Computed values

Task: estimate the DFT (PBEsol) result for Co2HfGa2 (space group I4/mmm).
Answer: volume of the unit cell (Z = 2) 142.2 Å³ and volume per atom 14.22 Å³

Task: estimate the DFT (PBE) result for SiNb3C2N2 (space group No. 187).
Answer: unit cell volume (8 atoms) 84.87 Å³ and volume per atom 10.61 Å³

Task: estimate the r2SCAN+rVV10 result for magnesium cobalt selenide (Mg2CoSe3) (space group No. 44).
Answer: unit cell volume (Z = 26) 3196 Å³

Q: What does DFT (PBE) give for manganese zinc telluride (MnZnTe2) (space group No. 164)?
A: The cell volume (4 atoms) is 97.23 Å³.